Simulation summary

1. Cu2Ga3Sr (P6/mmm, No. 191): r2SCAN energy above hull 43 meV/atom, cohesive energy 3.34 eV/atom, states at Fermi level 0.26 per eV per atom, unenhanced Sommerfeld coefficient 3.72 mJ/(mol K²), density 6.69 g/cm³
2. ScTi3Ga3 (P63/m): r2SCAN energy above hull 112 meV/atom, cohesive energy 4.25 eV/atom, states at Fermi level 0.48 per eV per atom, unenhanced Sommerfeld coefficient 7.91 mJ/(mol K²), density 5.61 g/cm³
3. AlHfNiPd (P-3m1, No. 164): r2SCAN energy above hull 14 meV/atom, cohesive energy 5.41 eV/atom, states at Fermi level 0.55 per eV per atom, unenhanced Sommerfeld coefficient 5.20 mJ/(mol K²), density 9.90 g/cm³, formation energy with spin-orbit coupling -0.739 eV/atom
4. RbHoO2 (R-3m): r2SCAN vibrational entropy (50 K) 11.6 J/(mol K), vibrational entropy (100 K) 36.4 J/(mol K), vibrational entropy (200 K) 79.2 J/(mol K), vibrational entropy (298 K) 112.0 J/(mol K), vibrational entropy (600 K) 176.8 J/(mol K), vibrational entropy (1000 K) 226.4 J/(mol K)